a (010)-oriented orthorhombic Sn₆CuY₂ surface in Cmmm, orthorhombic was studied in r2SCAN meta-GGA, where its E_surf equals 0.82 J m-2.